DFT results

Q: What does HSE06+D3(BJ) give for TiZrSnS6 (Cm) (+1.6% biaxial strain in the (001) plane)?
A: The volume is 21.1 Å³ per atom.

Task: estimate the DFT (PBEsol) result for Ti3Mg5 (I4/mmm, tetragonal).
Answer: volume 19.3 Å³ per atom

Q: What does DFT (r2SCAN) give for Sc4Ni3Pb4 (R3)?
A: The volume is 22.5 Å³ per atom.

Q: What does DFT (PBEsol) give for MgGaInO4 (R3m, rhombohedral)?
A: The volume is 11.7 Å³ per atom.